{"compound": "Bi3LaTe6", "space_group": "P2_1/m", "system": "Zr-on-La substitution", "method": "r2SCAN+rVV10 with HSE06 band edges", "number of unpaired electrons in the +1 charge state": 0.00, "number of unpaired electrons in the 0 charge state": 1}
{"compound": "Tb2BaO4", "space_group": "Pnma", "system": "for T = 600 K", "method": "r²SCAN", "κ-weighted median phonon group velocity for transport along the most conductive direction [km/s]": 1.9, "median relaxation time τ of the heat carriers in the direction of maximum thermal conductivity [ps]": 2.9}
{"compound": "AlAg6F8", "space_group": "P-3m1", "method": "r²SCAN", "intensity reflection coefficient at 450 nm [%]": 10, "intensity reflection coefficient at 550 nm [%]": 6, "intensity reflection coefficient at 633 nm [%]": 4, "intensity reflection coefficient at 650 nm [%]": 3}
{"compound": "HP2-SiS2", "system": "for T = 600 K", "method": "r²SCAN", "single-grain lattice thermal conductivity κl (a axis, 100 nm grain) [W/mK]": 1.4, "κL ∥ b (within one 100 nm grain) [W/mK]": 1.7, "intragranular κ_lat along the c axis (grain size 100 nm) [W/mK]": 1.3}
{"compound": "Hf4NbMoC4N2", "space_group": "C2", "method": "mBEEF", "remark": "doubtful: it includes the strain energy of another functional's geometry", "alloy formation enthalpy from the Amm2 parent compounds Hf4NbMoN6 and Hf4NbMoC6 [meV per atom]": 0.036}
{"compound": "LaRuZn2", "space_group": "C2/c", "method": "r²SCAN", "theoretical bandgap energy [eV]": 0.0}
{"compound": "Pt2Co2Hf3Si5", "space_group": "Pmm2", "method": "BEEF-vdW", "V/N [A^3/atom]": 17}
{"compound": "Ga2Ca3O6", "space_group": "I4/mmm", "system": "at 3 GPa", "method": "GGA-PBEsol", "lowest zone-center optical phonon frequency (negative if imaginary) [cm^-1]": 77.79, "average electronic part of the relative permittivity": 4.083, "polarization-averaged long-wavelength refractive index": 2.021, "birefringence n∥ − n⊥ relative to the optic axis": -0.051}
{"compound": "SnIn3Ag8", "space_group": "R3m", "system": "with the lattice vectors of Cu8In3Sn", "method": "r²SCAN", "mean density of states in a window of roughly ±0.4 eV centred on EF [states/eV per atom]": 0.200}
{"compound": "Zn2AuCa3", "space_group": "P4/mmm", "method": "r²SCAN", "minimum calcium–gold bond distance d_min [angstrom]": 3.12, "minimum calcium–zinc bond distance d_min [angstrom]": 3.14}
{"compound": "Sc8IrAg2", "space_group": "C2/m", "method": "r²SCAN", "ωp [eV]": 1.45, "root-mean-square Fermi velocity [×10⁵ m/s]": 2.01, "ρλ [×10⁻¹⁶ Ω m²]": 49.9, "smallest intraband plasma frequency [eV]": 1.34, "maximum plasma frequency [eV]": 1.55, "best-axis ρλ [×10⁻¹⁶ Ω m²]": 41.5}
{"compound": "U2SbTe", "space_group": "R-3m", "method": "r2SCAN+rVV10", "maximum on-site magnetic moment [Bohr magnetons]": 2.64, "saturation magnetization [T]": 0.56, "unsigned degree of spin polarisation at EF [%]": 40, "FM stabilisation energy against the most favourable competing order [meV per magnetic atom]": 36}
{"compound": "C15 Mo2Zr", "experimental value": "shear modulus 66.1 GPa (C15 Laves, polycrystal, corrected for porosity, sample contains 5% Mo, pulse-echo ultrasound)", "method": "DFT-LDA", "isotropic modulus of rigidity [GPa]": 58.3, "aggregate Young's modulus [GPa]": 160, "Poisson's ratio of a randomly oriented polycrystal": 0.374, "C11 [GPa]": 278, "C12 [GPa]": 178, "C13 [GPa]": 178}
{"compound": "R-3m RbHoO2(10-14) on Pbcm TlF(001), fit 2", "method": "r2SCAN+rVV10 with HSE06 band edges", "remark": "4f levels left out", "valence band offset (RbHoO2 relative to TlF) [eV]": 1.09, "conduction band offset (RbHoO2 relative to TlF) [eV]": 2.66}
{"compound": "BiCaSbO6", "space_group": "P-31c", "system": "for T = 300 K", "method": "r²SCAN", "single-grain lattice thermal conductivity κl (a axis, 100 nm grain) [W/mK]": 5.7, "κL ∥ b (within one 100 nm grain) [W/mK]": 5.7, "intragranular κ_lat along the c axis (grain size 100 nm) [W/mK]": 2.4}
{"compound": "K2NbF7", "space_group": "P21/c", "method": "r²SCAN", "average on-site IFC (K) [N/m]": 44, "average on-site IFC (Nb) [N/m]": 688, "average on-site IFC (F) [N/m]": 136}
{"compound": "SnGe7", "space_group": "P-43m", "system": "interstitial N atom", "method": "r²SCAN", "relaxation volume of one N interstitial [Å³]": 8.8, "change in the cell's net magnetic moment due to a single nitrogen interstitial [Bohr magnetons]": 0.89}
{"compound": "ZrCuGaAl", "space_group": "Pmmm", "method": "DFT-LDA", "mean density of states in a window of roughly ±0.2 eV centred on EF [states/eV per atom]": 0.363, "average electron speed at the Fermi level [10⁵ m/s]": 5.700}
{"compound": "Lu2B3C", "space_group": "Imm2", "method": "GGA-PBEsol", "mean density of states in a window of roughly ±0.2 eV centred on EF [states/eV per atom]": 0.197, "GH [GPa]": 201.8, "VRH-averaged elastic modulus E [GPa]": 456.7, "Voigt-Reuss-Hill Poisson ratio ν_VRH": 0.132, "longitudinal sound velocity vl (polycrystalline) [km/s]": 6.674, "polycrystalline shear wave velocity [km/s]": 4.346}
{"compound": "Al4Sr3Ge2", "space_group": "P-62m", "method": "r²SCAN", "Fermi-level DOS projected onto Sr 4d orbitals (per eV per Sr atom)": 0.28, "Fermi-level DOS projected onto Al 3p orbitals (per eV per Al atom)": 0.29, "Fermi-level DOS projected onto Ge 4s orbitals (per eV per Ge atom)": 0.043, "Fermi-level DOS projected onto Ge 4p orbitals (per eV per Ge atom)": 0.32}
{"compound": "Pt3Pd3Ge2", "space_group": "Pmmm", "method": "r²SCAN", "E_form [eV per atom]": -0.3}
{"compound": "Ga2Co3Ti", "space_group": "P4/mmm", "method": "r²SCAN", "intensity reflection coefficient at 450 nm [%]": 51, "intensity reflection coefficient at 550 nm [%]": 50, "intensity reflection coefficient at 633 nm [%]": 49, "intensity reflection coefficient at 650 nm [%]": 49}
{"compound": "BaCdGe", "space_group": "P63/mmc", "method": "r²SCAN", "Q_LSP (−ε′/ε″) at 633 nm": 0.08, "solar absorptivity of the opaque material [%]": 53, "daylight transmission at 10 nm thickness [%]": 37, "energy width ΔE of the hyperbolic window [eV]": 0.00, "average imaginary part of the interband relative permittivity (800–2500 nm)": 15}
{"compound": "LiGeTe2(011) surface", "space_group": "P-1", "method": "r²SCAN", "surface energy [J/m2]": 0.1}